Computed values

formula & space group & method & result \\
\hline
BiGa$_{2}$P & P$\bar{4}$m2 & r2SCAN+rVV10 & volume of the conventional unit cell 101.1 Å³; number of atoms in the cell 4 \\
Al$_{3}$Ga$_{2}$InAs$_{4}$Sb$_{2}$ & Cm & PET-OMAD-S (machine-learned potential) & unit cell volume 614.8 Å³; number of formula units Z 2; volume per atom 25.61 Å³ \\
Mn$_{2}$AgRb$_{3}$Br$_{8}$ & P$\bar{3}$m1 & r2SCAN+U+rVV10 & cell volume 481.2 Å³; number of formula units Z 1 \\
Hf2PdCu2 & P4/mbm & r²SCAN & unit-cell volume (10 atoms) 162.2 Å³ \\
Ru$_{2}$Mo$_{3}$Cr & R$\bar{3}$m & vdW-DF2 & unit-cell volume (hexagonal axes) 287.9 Å³; number of atoms in the cell 18; volume per atom 15.99 Å³ \\
tetragonal ErPO$_{4}$ & - & LAK & volume of the conventional unit cell (24 atoms) 282.7 Å³ \\
ZnV$_{2}$O$_{9}$P$_{2}$ & Pnma & r2SCAN+U & unit cell volume (Z = 4) 636.2 Å³ \\
CoTiAs & Pnma & PBE & unit cell volume (12 atoms) 162.7 Å³; volume per atom 13.56 Å³ \\
NbBiFeLiO$_{6}$ & Pm & PBEsol & cell volume (Z = 1) 136.8 Å³ \\
Ga$_{5}$ZnAg$_{2}$ & C2/m & r²SCAN & conventional cell volume 274.7 Å³; number of formula units Z 2 \\
PdGaAl & F-43m & r²SCAN & unit cell volume 205.6 Å³; number of atoms in the cell 12 \\
MgCaF$_{4}$ & C2/c & r²SCAN & unit cell volume (24 atoms) 293.5 Å³ \\
ordered Ti$_{0.75}$Zr$_{0.25}$S$_{0.75}$Se$_{1.25}$ & Cm & rev-vdW-DF2 & unit-cell volume 514.4 Å³; number of atoms in the cell 24; volume per atom 21.43 Å³ \\
Sn$_{2}$ScLiO$_{6}$ & R3 & r²SCAN & unit cell volume (hexagonal axes) 343.9 Å³; number of formula units Z 3 \\
WMoSe$_{6}$ & Amm2 & rVV10 & volume of the unit cell 409.7 Å³; number of formula units Z 2 \\
Ti2PdN & R-3m & r²SCAN & volume of the unit cell (hexagonal axes, 12 atoms) 152.3 Å³; volume per atom 12.69 Å³ \\
PtGeS & Pca2$_{1}$ & r²SCAN & conventional cell volume 205.3 Å³; number of formula units Z 4 \\
Ag$_{2}$Se & P$\bar{3}$m1 & SevenNet-0 (machine-learned potential) & unit cell volume 62.74 Å³; number of atoms in the cell 3; volume per atom 20.91 Å³ \\
VRhSr$_{4}$O$_{8}$ & P4/mmm & PBE+U & unit cell volume (14 atoms) 194.7 Å³ \\
Be$_{2}$MgSeS$_{2}$ & Cc & PBEsol & cell volume V 422.0 Å³; number of formula units Z 4; volume per atom 17.58 Å³ \\
Zn$_{2}$CuPdBa$_{4}$ & P$\bar{6}$m2 & PBEsol & cell volume V (Z = 1) 284.3 Å³ \\
Y3PAs2 & I4/mmm & HSE06 & volume of the unit cell (Z = 2) 287.6 Å³; volume per atom 23.96 Å³ \\
Li4TeO5 & P-1 & MACE-MPA-0 (machine-learned potential) & cell volume 192.4 Å³; number of atoms in the cell 20 \\
Pb2HfSnO6 & Pmm2 & PBE & volume of the unit cell 144.2 Å³; number of formula units Z 1 \\